First-principles data

[r2SCAN meta-GGA] LaMnSi (P4/nmm): formation energy = -0.61 eV per atom
[HSE06 hybrid DFT] amorphous Ta2O5, Sn_Ta center (remark: this method failed its lab check; a learned potential made the glass): standard deviation over sites of the transition level above valence band (0/-1) = 0.14 eV, standard deviation over sites of the transition level above valence band (-1/-2) = 0.27 eV, standard deviation over sites of the transition level above valence band (-2/-3) = 0.38 eV, standard deviation over sites of the transition level above valence band (-1/-3) = 0.12 eV
[rev-vdW-DF2] Ir3Pd3Ge2Si (P-6, No. 174): density of states within about 0.2 eV of the Fermi level = 0.677 states/eV per atom
[r2SCAN with HSE06's shift] amorphous S-Ge-Sb-Sn (20 at.% Ge, 20 at.% Sb and 13 at.% Sn, balance S) (remark: a learned potential made the glass; this method failed a lab check: Tauc gap, between like materials): computed Tauc gap = 0.945 eV